DFT results

Formula, Symmetry, Case, observed, Method, Remark, Result
zinc telluride, -, nitrogen at the tellurium position neighboring nitrogen at the tellurium position, -, DFT (r2SCAN), a lower state of N_Te–N_Te(-1) may be missing, metastable double acceptor level (2-/1-) above Ev 0.28 eV
La2Zr2O7 (110) [Fd-3m]/Bi2In4S9 (001) [P2_1/m] heterojunction, -, -, -, r2SCAN+rVV10 with HSE06 band edges, -, valence band discontinuity ΔEv (positive if higher in La2Zr2O7) -1.63 eV; conduction band discontinuity ΔEc (positive if higher in La2Zr2O7) 1.61 eV
rhombohedral HfCr2MgS6, #146, -, -, DFT (r2SCAN), -, first-order pressure coefficient of the electronic gap 16.1 meV/GPa; calculated slope of Eg versus the natural logarithm of volume -1.46 eV; calculated logarithmic volume derivative of the minimum direct bandgap -0.69 eV; logarithmic volume derivative of the magnetic moment 0.46; bulk modulus −V(∂P/∂V) 90.8 GPa
orthorhombic HgP2, #33, -, -, DFT (r2SCAN), -, position of the strongest Raman peak 440 cm-1; area percentage of the strongest Raman peak 15; scattering efficiency per unit path length and solid angle of the strongest Raman peak 1600 ×10⁻⁹ per cm per sr; Raman efficiency summed over all modes 11000 ×10⁻⁹ per cm per sr; ⟨ε∞⟩ 11.65
triclinic ZnLi2GeBr6, #1, -, -, hybrid DFT (HSE06), -, calculated min. direct gap 4.19 eV; calculated energy gap including spin-orbit interaction 3.92 eV
CsSn2Cl5, I4/mcm, -, -, r2SCAN+rVV10, -, calculated smallest direct gap including spin–orbit coupling (SOC) 3.32 eV
orthorhombic Ga3Pt3Zr2Hf, #38, -, -, DFT (PBEsol), -, bulk modulus B 174 GPa
monoclinic ordered Mg0.25Zn0.75O, #8, -, -, DFT (r2SCAN), signs depend on the cell's orientation, second-harmonic generation coefficient d31 6.20 pm/V; second-harmonic generation coefficient d11 4.82 pm/V; second-harmonic generation coefficient d33 -4.63 pm/V; second-harmonic generation coefficient d12 -4.17 pm/V; second-harmonic generation coefficient d13 1.48 pm/V; second-harmonic generation coefficient d32 -0.69 pm/V
LaCuFeO4(O2), P1, -, -, r2SCAN+U shifted to the HSE06 gap, -, calculated offset of the absorption onset above the band gap 0.15 eV; absorption threshold for vertical transitions at α = 10 μm⁻¹ 2.55 eV; coefficient of direct absorption for 589 nm light 0.00 per μm; theoretical maximum power conversion efficiency of a 0.5 μm thick solar cell from direct absorption 14.1 %
orthorhombic Rh5Sb3, #65, -, -, DFT (r2SCAN), -, lowest optical phonon frequency at Γ (imaginary shown as negative) -71.15 cm-1
Pb2MgUO6, P21/c, -, -, DFT (r2SCAN), -, modulus of rigidity 42.3 GPa; modulus of elasticity 109 GPa; lateral contraction ratio ν 0.29; ρ_calc 9.09 g cm⁻³; bulk modulus −V(∂P/∂V) 80.5 GPa; universal anisotropy factor AU 0.86
Ag5BiO4, P21/c, -, -, DFT (r2SCAN), -, conduction-band effective mass 2.60 m_0
orthorhombic VYO3, #74, -, -, r2SCAN+U shifted to the HSE06 gap, -, calculated offset of the absorption onset above the band gap 0.13 eV; absorption threshold for vertical transitions at α = 10 μm⁻¹ 2.83 eV; coefficient of direct absorption for 589 nm light 0.00 per μm; theoretical maximum power conversion efficiency of a 0.5 μm thick solar cell from direct absorption 7.4 %
monoclinic TiPu2F8, #12, -, -, r2SCAN+U, -, heat of formation -3.89 eV atom⁻¹
LaCoGeSi2, I4mm, -, -, DFT (r2SCAN), -, Vzz at the La nucleus 1.20 ×10²¹ V/m²; asymmetry parameter of the electric field gradient at La 0.00; magnitude of the La quadrupole coupling constant 5.97 MHz; highest nuclear quadrupole resonance frequency of lanthanum 1.28 MHz; Vzz at the Co nucleus -1.85 ×10²¹ V/m²; asymmetry parameter of the electric field gradient at Co 0.00
Mg3VRh4, P4/mmm, -, -, DFT (r2SCAN), -, closest V–Rh contact distance 2.58 Å; closest Mg–Rh contact distance 2.63 Å
trigonal IrAgTeO6, #163, -, -, hybrid DFT (HSE06), -, calculated band gap Eg 0.92 eV
orthorhombic CdSmCsTe3, #63, -, "density 5.689 g/cm³ (orthorhombic, calculated from X-ray cell)", r2SCAN+rVV10, -, modulus of rigidity 13.7 GPa; modulus of elasticity 33.9 GPa; lateral contraction ratio ν 0.23; ρ_calc 5.71 g cm⁻³; bulk modulus −V(∂P/∂V) 19.9 GPa; universal anisotropy factor AU 1.2
trigonal TlNaS, #156, -, -, PBEsol+D3, -, orientationally averaged effective hole mass (harmonic average) 0.677 m_0
trigonal PbLaCsF6, #159, "P3 ordered phase, 100% dissimilar pairs", -, DFT (r2SCAN), -, configurational energy relative to the ordered P3 structure containing 60% unlike pairs 14.00 meV atom⁻¹
monoclinic ordered AuTe0.5Se0.5, #8, -, -, r2SCAN+rVV10, -, average Bader volume per Au atom 24.3 Å3; average Bader volume per Te atom 26.8 Å3; average Bader volume per Se atom 23.4 Å3
orthorhombic TaEu2N3, #36, -, -, hybrid DFT (HSE06), -, calculated min. direct gap 1.23 eV
orthorhombic AlMn5Zr, #62, -, -, DFT (r2SCAN), -, Zr local moment -0.29 μ_B; Al local moment -0.04 μ_B
monoclinic Hf2ScCa3As6, #12, -, -, DFT (r2SCAN), -, ρλ along the worst axis 69.2 ×10⁻¹⁶ Ω m²